Computed values

crystal  space group  theory  result
Rb5OsO6  C2/m  r2SCAN  distance to the convex hull 0.0 meV atom⁻¹; cohesive energy of the solid 3.89 eV per atom; density 5.22 g/cc; energy of formation including the spin-orbit interaction -1.481 eV per atom
La2CdCoO6  R-3  r2SCAN+U  distance to the convex hull 46 meV atom⁻¹; density 7.12 g/cc
Rb2CeTeO6  Fm-3m  r2SCAN  distance to the convex hull 0.0 meV atom⁻¹; cohesive energy of the solid 4.68 eV per atom; density 5.97 g/cc; energy of formation including the spin-orbit interaction -2.198 eV per atom
KMoF6  Immm  r2SCAN+U  distance to the convex hull 20 meV atom⁻¹; density 2.22 g/cc
Ra3Si6O12N2  P-3  r2SCAN  distance to the convex hull 0.0 meV atom⁻¹; cohesive energy of the solid 6.21 eV per atom; density 5.35 g/cc; energy of formation including the spin-orbit interaction -2.899 eV per atom
Rb2SrPuBr6  P21/c  r2SCAN+U  distance to the convex hull 0.0 meV atom⁻¹; density 4.22 g/cc
Rb3PaF8  I4/mmm  r2SCAN  distance to the convex hull 0.0 meV atom⁻¹; cohesive energy of the solid 4.95 eV per atom; density 4.57 g/cc; energy of formation including the spin-orbit interaction -3.654 eV per atom
Rb3GdI4Br2  C2  r2SCAN+rVV10  distance to the convex hull 68 meV atom⁻¹; cohesive energy of the solid 3.32 eV per atom; density 3.72 g/cc; energy of formation including the spin-orbit interaction -1.751 eV per atom
SrYAgSeS2  Cmcm  r2SCAN  distance to the convex hull 70 meV atom⁻¹; cohesive energy of the solid 4.66 eV per atom; density 4.85 g/cc
CaNi2O3(O2)  Pmmn  r2SCAN+U  distance to the convex hull 124 meV atom⁻¹; density 3.84 g/cc
Na2UPu2S6  C2/m  r2SCAN+rVV10  distance to the convex hull 63 meV atom⁻¹; cohesive energy of the solid 4.95 eV per atom; density 5.78 g/cc; energy of formation including the spin-orbit interaction -1.843 eV per atom
PuZrF7  P21  r2SCAN  distance to the convex hull 48 meV atom⁻¹; cohesive energy of the solid 5.74 eV per atom; density 5.13 g/cc; energy of formation including the spin-orbit interaction -4.048 eV per atom